{"compound": "HfOsCoGa intermetallic", "space_group": "F-43m, #216", "method": "HSE", "cell volume (Z = 4) [Å³]": 232.4}
{"compound": "strontium platinum germanide SrPt2Ge", "space_group": "Pnma, #62", "method": "r²SCAN", "cell volume V (Z = 4) [Å³]": 318.2}
{"compound": "Fe5CoAl6 intermetallic", "space_group": "Cmmm, #65", "method": "GGA-PBEsol", "unit-cell volume [Å³]": 275.1, "number of atoms in the cell": 24}
{"compound": "TaCu3 intermetallic", "space_group": "Fm-3m, #225", "method": "r²SCAN", "unit cell volume [Å³]": 208.2, "number of formula units Z": 4}
{"compound": "rocksalt NaCl", "method": "HSEsol", "unit cell volume [Å³]": 174.2, "number of atoms in the cell": 8}
{"compound": "RuPdNiSi6", "space_group": "I4mm", "method": "SevenNet-0 (machine-learned potential)", "cell volume V (Z = 2) [Å³]": 268.6}
{"compound": "Sr3CaAu", "space_group": "Pm-3m", "method": "rSCAN", "unit cell volume (5 atoms) [Å³]": 234.5}
{"compound": "KSnHI2", "space_group": "P21/m", "method": "rVV10", "conventional cell volume [Å³]": 326.0, "number of atoms in the cell": 10}
{"compound": "cubic CdF2", "method": "BLYP", "unit cell volume [Å³]": 169.3, "number of atoms in the cell": 12}
{"compound": "erbium bismuth selenide ErBiSe3", "space_group": "P21/m, #11", "method": "r²SCAN+rVV10", "volume of the conventional unit cell [Å³]": 293.2, "number of atoms in the cell": 10, "volume per atom [Å³]": 29.32}
{"compound": "layered perovskite Cs3Sb2Br9", "method": "GGA-PBE", "unit cell volume [Å³]": 572.6, "number of atoms in the cell": 14}
{"compound": "tantalum molybdenum silicide TaMoSi", "space_group": "Pnma, #62", "method": "GGA-PBEsol", "conventional cell volume [Å³]": 181.7, "number of formula units Z": 4, "volume per atom [Å³]": 15.15}
{"compound": "ErMn4Al8 intermetallic", "space_group": "I4/mmm, #139", "method": "GGA-PBE", "cell volume [Å³]": 390.0, "number of atoms in the cell": 26}
{"compound": "Pb3GeO5", "space_group": "P21, #4", "method": "GGA-PBE", "volume of the conventional unit cell [Å³]": 327.4, "number of formula units Z": 2}
{"compound": "TbAu2Pb5 intermetallic", "space_group": "Amm2, #38", "method": "r²SCAN", "unit cell volume [Å³]": 457.4, "number of formula units Z": 2}
{"compound": "MoSiC2", "space_group": "P63mc, #186", "method": "GGA-PBEsol", "volume of the unit cell (Z = 2) [Å³]": 91.86}